With DFT (r2SCAN), we obtain for the MnCd₃Te₄ (102) surface [#121] a VBM depth below vacuum of 5.53 eV.
Calculations on Ca2InSn [Fm-3m] with DFT (r2SCAN) yield an Im ε_inter at ħω = 0.5 eV of 36, an Im ε_inter at ħω = 0.75 eV of 24, an Im ε_inter at ħω = 1 eV of 18, an Im ε_inter at ħω = 1.25 eV of 18, an Im ε_inter at ħω = 1.5 eV of 14 and an Im ε_inter at ħω = 2 eV of 9.4.
With DFT (r2SCAN), we obtain for HfNF [#166] a calculated min. direct gap of 2.851 eV.
Calculations on the Nb₂P₄O₁₅ (001) surface [#4] (outermost layer O, subsurface 2 O) with DFT (r2SCAN) yield an E_surf of 1.01 J/m^2.
Calculations on SiBiP [#9] with r2SCAN+rVV10 yield a silicon electric field gradient (V_zz) of -0.53 ×10²¹ V/m², a quadrupole asymmetry parameter for silicon of 0.57, a bismuth electric field gradient (V_zz) of -30.6 ×10²¹ V/m², a quadrupole asymmetry parameter for bismuth of 0.09, a Bi quadrupolar coupling constant C_Q (absolute value) of 312 MHz and a maximum bismuth nuclear quadrupole resonance (NQR) frequency of 52.0 MHz.
Calculations on Co₂Sc₂Mg₃ [#12] (using the Mg₃Y₂Co₂ cell parameters) with DFT-PBEsol yield a mean NN distance of 2.558 angstrom and a mean distance between the scandium site and the 15 closest atoms of 3.200 angstrom.
Calculations on Fe₂LaB₂ [#139] with r2SCAN + SOC yield a Fe orbital magnetic moment (spin quantization axis along c) of 0.028 μ_B and a m_L(Fe) with spins along the a direction of 0.049 μ_B.
Calculations on BiCuO₃ [#62] with HISS (remark: doubtful) yield a calculated min. direct gap of 0.601 eV.